At the PET-OMat-S (machine-learned potential) level, half-Heusler NiMnSb shows a unit cell volume (12 atoms) of 206.9 Å³.
According to LDA, antiperovskite Ti3InC [Pm-3m] has a unit cell volume (Z = 1) of 71.97 Å³.
According to LDA, Pb2SSe [P4/nmm] has a unit cell volume of 210.9 Å³ and a number of formula units Z of 2.
According to r2SCAN+SOC, Au3Pt [I4/mmm] has a unit cell volume of 134.3 Å³ and a number of formula units Z of 2.
According to PBEsol, BaLi4As2 [R-3m] has a unit cell volume (hexagonal axes, 21 atoms) of 427.9 Å³.
At the r2SCAN+rVV10 level, C₄H₃₂Ca₃O₂₆P₂ [P1̄] shows a unit cell volume of 576.9 Å³, a number of atoms in the cell of 67 and a volume per atom of 8.610 Å³.
According to SevenNet-l3i5 (machine-learned potential), Ba₃AlO₄F [I4/mcm] has a unit cell volume (Z = 4) of 625.7 Å³.
According to HSE06, FrOsF₆ [R3̄] has a unit cell volume (hexagonal axes, 24 atoms) of 496.4 Å³.